Calculated properties

Task: estimate the PET-MAD-S 1.6 (machine-learned potential) result for In₄Te₃ in #166.
Answer: volume of the conventional unit cell (hexagonal axes) 639.3 Å³ and number of formula units Z 3

Q: What does AM05 give for rock salt TiC?
A: The cell volume is 78.91 Å³, the number of atoms in the cell is 8 and the volume per atom is 9.864 Å³.

Task: estimate the r2SCAN+rVV10 result for ReTe2 in P-1.
Answer: unit-cell volume 313.2 Å³ and number of formula units Z 4

Task: estimate the r2SCAN+rVV10 result for RuPt in P4/mmm.
Answer: cell volume 28.58 Å³ and number of atoms in the cell 2

Q: What does LDA give for CeCoSi₃ in #42?
A: The unit cell volume (Z = 4) is 307.9 Å³.

Task: estimate the r²SCAN result for Y3ScGa2 in Ibam.
Answer: volume of the unit cell (Z = 4) 609.8 Å³

Q: What does r2SCAN+rVV10 give for Cs₂HgI₄ in #62?
A: The unit-cell volume (Z = 4) is 1339 Å³ and the volume per atom is 47.81 Å³.

Task: estimate the optB88-vdW result for PtIr₂Si₂ in #164.
Answer: cell volume V (5 atoms) 76.09 Å³

Task: estimate the r²SCAN result for ZrTiB₄ in #191.
Answer: volume of the conventional unit cell 56.34 Å³ and number of formula units Z 1

Q: What does r²SCAN give for LiGaS₂ in #122?
A: The conventional cell volume (16 atoms) is 319.6 Å³.

Q: What does r²SCAN give for Ba₄NiZn in #123?
A: The volume of the conventional unit cell (Z = 1) is 242.4 Å³.

Q: What does HSE give for In₅AlAs₄Sb₂ in #156?
A: The volume of the conventional unit cell is 355.7 Å³ and the number of atoms in the cell is 12.

Task: estimate the MACE-MPA-0 (machine-learned potential) result for Nb₃O₂N in #123.
Answer: cell volume 77.40 Å³ and number of formula units Z 1

Q: What does LDA give for CS2 in Cmce?
A: The volume of the conventional unit cell is 261.9 Å³, the number of formula units Z is 4 and the volume per atom is 21.83 Å³.

Q: What does PBEsol+D3(BJ) give for GeCl₂F₂ in #43?
A: The unit cell volume (40 atoms) is 885.8 Å³ and the volume per atom is 22.14 Å³.

Task: estimate the r²SCAN result for NaMgScMoO6 in C2.
Answer: unit cell volume 271.2 Å³, number of atoms in the cell 20 and volume per atom 13.56 Å³

Q: What does r2SCAN+D3(BJ) give for SbAsTe3 in C2/m?
A: The volume of the conventional unit cell (20 atoms) is 613.4 Å³.

Q: What does r²SCAN give for Mg5CuHg3 in P-31m?
A: The cell volume V is 348.3 Å³ and the number of atoms in the cell is 18.

Task: estimate the r²SCAN result for SiC in Cm.
Answer: volume of the conventional unit cell (20 atoms) 212.9 Å³ and volume per atom 10.65 Å³

Q: What does r²SCAN give for KBiTi₂O₆ in #25?
A: The unit cell volume is 130.8 Å³ and the number of atoms in the cell is 10.

Task: estimate the PET-MAD-S 1.6 (machine-learned potential) result for MgV₂O₆ in #12.
Answer: volume of the conventional unit cell 238.5 Å³, number of atoms in the cell 18 and volume per atom 13.25 Å³

Task: estimate the r²SCAN result for MoCoGaC in #164.
Answer: conventional cell volume 93.72 Å³ and number of atoms in the cell 8

Q: What does r2SCAN+U give for V₂OF₃ in #38?
A: The cell volume V is 139.8 Å³ and the number of formula units Z is 2.

Q: What does r²SCAN give for AgMgF3 in R-3c?
A: The unit cell volume (hexagonal axes, 30 atoms) is 357.3 Å³.

Q: What does MACE-MPA-0 (machine-learned potential) give for MgZnO₂ in #160?
A: The unit cell volume (hexagonal axes) is 147.6 Å³ and the number of formula units Z is 3.

Q: What does GGA-PBEsol give for Hg2Be2SeTe3 in P3m1?
A: The unit cell volume (8 atoms) is 213.7 Å³.

Q: What does LDA give for ordered Rb₀.₅K₀.₅ZnAs in #164?
A: The unit-cell volume (6 atoms) is 154.3 Å³.

Task: estimate the GGA-PBE result for L21 Ni₂ZrGa.
Answer: unit-cell volume (Z = 4) 229.0 Å³

Q: What does r²SCAN give for Cd₄Al₂PNO₄ in #8?
A: The conventional cell volume is 368.1 Å³ and the number of atoms in the cell is 24.

Q: What does LDA give for SrPtSn in #129?
A: The volume of the unit cell is 152.6 Å³ and the number of atoms in the cell is 6.

Task: estimate the r2SCAN+rVV10 result for Cs4BaAs2 in P42/mcm.
Answer: unit-cell volume (14 atoms) 593.3 Å³

Q: What does r²SCAN give for MgZn₃W₄O₁₆ in #3?
A: The unit cell volume is 262.8 Å³ and the number of formula units Z is 1.